Simulation summary

## Ni6CrO8 (nickel chromium oxide) [No. 225]
r2SCAN+U+rVV10 results
remark: the magnetic order is undecided
max. atomic moment: 1.73 μB
spontaneous magnetization: 0.16 T
energy of the lowest non-ferromagnetic order relative to the ferromagnetic state: -81 meV per magnetic atom

## Sc2CuGa intermetallic [No. 123]
DFT-r2SCAN results
11 component of the elastic stiffness tensor in Voigt notation: 134 GPa
12 component of the elastic stiffness tensor in Voigt notation: 65.6 GPa
13 component of the elastic stiffness tensor in Voigt notation: 70.7 GPa
33 component of the elastic stiffness tensor in Voigt notation: 137 GPa
44 component of the elastic stiffness tensor in Voigt notation: 68.8 GPa
66 component of the elastic stiffness tensor in Voigt notation: 63.7 GPa

## Ca8N4S [F-43m], at 600 K
DFT-r2SCAN results
lattice thermal conductivity κ_L: 1.9 W/(m K)
isotope-pure lattice thermal conductivity (LTC): 1.9 W/(m K)
κ_L at 100 nm grain size: 1.6 W/(m K)
lattice thermal diffusivity: 1.1 mm²/s
C_V: 1.78 MJ/(m³ K)
heat-capacity-weighted relative anharmonic linewidth (% of phonon frequency): 7.4

## Au2AsTe [No. 8]
r2SCAN+rVV10 results
Te 5s orbital occupancy per atom: 1.9
DOS-weighted average of E − E_F over occupied Te 5s states: -11.45 eV
Te 5p orbital occupancy per atom: 4.1
DOS-weighted average of E − E_F over occupied Te 5p states: -3.23 eV

## SrCuCrTe3 (strontium copper chromium telluride) [No. 63]
r2SCAN + SOC results
magnetocrystalline anisotropy energy per unit volume: 0.56 MJ/m³
magnetic anisotropy ΔE: 0.55 meV per magnetic atom
μ₀H_a: 6.2 T
hardness parameter κ: 3.69
upper bound on (BH)_max: 10 kJ/m³
spin magnetisation: 0.23 T

## antiperovskite La3PbC
PBEsol + SOC results
electron–phonon mass-enhancement parameter λ: 0.73
proportion of the total e-ph coupling strength λ carried by the three lowest-lying branches: 23 %
T_c: 3.8 K
anisotropic superconducting transition temperature: 14 K
superconducting transition temperature from the McMillan formula: 4.5 K
Allen–Dynes T_c: 4.7 K

## TiBiS2 (titanium bismuth sulfide) [No. 187], shear strain of +1.8% between the [11-20] and [0001] directions
DFT-HSE06 results
wavenumber of the lowest-lying optical phonon at the Brillouin zone centre (negative if imaginary): 46.12 cm⁻¹

## Ta2CoAl3 intermetallic [No. 166]
DFT-PBEsol results
volume per atom: 14.4 A^3/atom

## Ta4Nb2Mo intermetallic [No. 2]
DFT-r2SCAN results
main component V_zz of the EFG tensor at Nb: -2.32 ×10²¹ V/m²
EFG asymmetry (Nb): 0.84
size of the Nb NMR quadrupolar coupling C_Q: 18.0 MHz
highest zero-field quadrupole resonance frequency of the Nb nuclei: 2.82 MHz
main component V_zz of the EFG tensor at Mo: 1.46 ×10²¹ V/m²
EFG asymmetry (Mo): 0.41

## YBi2O4Br [No. 123], p-type carriers
r2SCAN + SOC results
Seebeck coefficient at room temperature and a carrier concentration of 1e+18 cm⁻³: 576 uV/K
Seebeck coefficient at room temperature and a carrier concentration of 1e+19 cm⁻³: 379 uV/K
Seebeck coefficient at room temperature and a carrier concentration of 1e+20 cm⁻³: 194 uV/K
Seebeck coefficient at room temperature and a carrier concentration of 1e+21 cm⁻³: 77 uV/K

## ordered Hf0.5Ti1.5NbC3 [No. 12], neutral point defect V_Ti (site 1 of 2), pure-element reservoirs, 36-atom supercell
DFT-PBEsol results
energy of formation: 7.83 eV

## LuHf2Pt3SnGeBi (401) surface [No. 20]
DFT-r2SCAN results
E_surf: 1.61 J/m2

## Ba5Ag5Zn2 intermetallic [No. 12]
DFT-r2SCAN results
Drude plasma energy ħΩ_p: 2.76 eV
root mean square (RMS) electron velocity on the Fermi surface: 3.74 ×10⁵ m/s
ρλ: 26.5 ×10⁻¹⁶ Ω m²
lowest plasma frequency ω_p: 2.61 eV
largest intraband plasma frequency: 2.95 eV
electrical resistivity times electron mean free path (ρ·λ) for transport along the best axis: 23.3 ×10⁻¹⁶ Ω m²

## LiDy4Al2TaO12 [No. 2], gap: G0W0
derived from HSE06, and from the Bethe-Salpeter equation (on r2SCAN's bands, from G0W0's gap), with any spin-orbit correction results
spin-orbit-corrected transition energy of the lowest dipole-allowed exciton: 5.45 eV

## Ba3Si2B6O16 [No. 2]
DFT-r2SCAN results
F_vib including zero-point energy at 50 K: 105 meV/atom
F_vib including zero-point energy at 100 K: 104 meV/atom
F_vib including zero-point energy at 200 K: 97 meV/atom
F_vib including zero-point energy at 298 K: 85 meV/atom
F_vib including zero-point energy at 600 K: 19 meV/atom
F_vib including zero-point energy at 1000 K: -118 meV/atom

## NiSnSe4 (nickel tin selenide) [No. 12]
r2SCAN+rVV10 results
real part of the dielectric function at 633 nm: -2.2
imaginary part of the dielectric constant at a wavelength of 633 nm: 17

## CrRh3 intermetallic [No. 194]
DFT-r2SCAN results
Cr–Rh nearest-neighbor distance: 2.64 Å

## P4/nmm BiOI(001) on F-43m CdTe(100)
r2SCAN+rVV10 results
interface separation energy: 0.19 J/m2
minimum distance across the interface d_min: 3.47 Å

## Li4Pd2GaAl [P-6m2]
PET-OMat-S (machine-learned potential) results
bulk modulus B_0: 48 GPa

## Ho2Al3Si2 [C2/m], (001) surface, ending in Si over Ho
DFT-r2SCAN results
WF: 3.81 eV

## TiNiP (titanium nickel phosphide) [No. 62], neutral point defect V_Ni, at the Ni-rich extreme
DFT-r2SCAN results
unrelaxed defect formation energy: 1.27 eV
change in total magnetization: 0.0 μB

## TiIrAu [Cmcm]
DFT-r2SCAN results
main component V_zz of the EFG tensor at Ti: 2.16 ×10²¹ V/m²
EFG asymmetry (Ti): 0.33
size of the Ti NMR quadrupolar coupling C_Q: 12.9 MHz
highest zero-field quadrupole resonance frequency of the Ti nuclei: 2.73 MHz

## AcCd2BiO6 (actinium cadmium bismuth oxide) [No. 146], -2.4% biaxial strain parallel to (0001)
DFT-r2SCAN results
electron effective mass m*: 0.29 m0

## CmB3O6 [No. 15]
DFT-r2SCAN results
net magnetic moment: 0.00 μB per formula unit